Y₂NbIr₄Ga₃ [P4̄m2, No. 115] / r2SCAN (remark: metallic, and in good metals electrons carry most of the heat) / bulk over shear modulus 4.78 / longitudinal sound speed 4.16 km/s / transverse sound speed 1.68 km/s / mean sound speed 1.91 km/s / Debye temperature 215 K / minimum lattice thermal conductivity 0.60 W/(m K)
TiTa₅Nb₄ [C2/m, No. 12] / r2SCAN (remark: metallic, and in good metals electrons carry most of the heat) / bulk over shear modulus 3.83 / longitudinal sound speed 4.47 km/s / transverse sound speed 1.97 km/s / mean sound speed 2.22 km/s / Debye temperature 252 K / minimum lattice thermal conductivity 0.68 W/(m K)
BiMnIn₂S₆ [P1̄, No. 2] / r2SCAN / bulk over shear modulus 2.81 / longitudinal sound speed 4.19 km/s / transverse sound speed 2.06 km/s / mean sound speed 2.31 km/s / Debye temperature 238 K / minimum lattice thermal conductivity 0.55 W/(m K)
La₃RhIrPdSn₃ [P6̄, No. 174] / r2SCAN (remark: metallic, and in good metals electrons carry most of the heat) / bulk over shear modulus 2.39 / longitudinal sound speed 4.08 km/s / transverse sound speed 2.11 km/s / mean sound speed 2.36 km/s / Debye temperature 246 K / minimum lattice thermal conductivity 0.56 W/(m K)
Sr₃N [P6₃/mcm, No. 193] / r2SCAN+rVV10 (remark: metallic, and in good metals electrons carry most of the heat) / bulk over shear modulus 2.01 / longitudinal sound speed 3.28 km/s / transverse sound speed 1.79 km/s / mean sound speed 2.00 km/s / Debye temperature 179 K / minimum lattice thermal conductivity 0.34 W/(m K)
Zr₃NbMn₈ [Cm, No. 8] / r2SCAN (remark: metallic, and in good metals electrons carry most of the heat) / bulk over shear modulus 1.02 / longitudinal sound speed 5.22 km/s / transverse sound speed 3.40 km/s / mean sound speed 3.73 km/s / Debye temperature 439 K / minimum lattice thermal conductivity 1.0 W/(m K)
TaMoO₄ [I4₁md, No. 109] / r2SCAN+U / bulk over shear modulus 2.58 / longitudinal sound speed 6.73 km/s / transverse sound speed 3.40 km/s / mean sound speed 3.81 km/s / Debye temperature 500 K / minimum lattice thermal conductivity 1.5 W/(m K)
MnPd3 [I4/mmm] / r2SCAN (remark: metallic, and in good metals electrons carry most of the heat) / bulk over shear modulus 3.00 / longitudinal sound speed 4.70 km/s / transverse sound speed 2.26 km/s / mean sound speed 2.54 km/s / Debye temperature 307 K / minimum lattice thermal conductivity 0.85 W/(m K)
Ba3CdRuO6 [R-3c] / r2SCAN / bulk over shear modulus 2.56 / longitudinal sound speed 4.84 km/s / transverse sound speed 2.45 km/s / mean sound speed 2.75 km/s / Debye temperature 324 K / minimum lattice thermal conductivity 0.85 W/(m K)
Ba₃SnP₄ [Pnma, No. 62] / r2SCAN+rVV10 / bulk over shear modulus 1.63 / longitudinal sound speed 3.91 km/s / transverse sound speed 2.27 km/s / mean sound speed 2.52 km/s / Debye temperature 243 K / minimum lattice thermal conductivity 0.49 W/(m K)
Ba₆Sb₂AsN [P2₁/c, No. 14] / r2SCAN+rVV10 / bulk over shear modulus 2.46 / longitudinal sound speed 3.19 km/s / transverse sound speed 1.64 km/s / mean sound speed 1.83 km/s / Debye temperature 162 K / minimum lattice thermal conductivity 0.32 W/(m K)
Cu6AuGa [P-6m2] / r2SCAN (remark: metallic, and in good metals electrons carry most of the heat) / bulk over shear modulus 3.18 / longitudinal sound speed 4.55 km/s / transverse sound speed 2.14 km/s / mean sound speed 2.41 km/s / Debye temperature 308 K / minimum lattice thermal conductivity 0.90 W/(m K)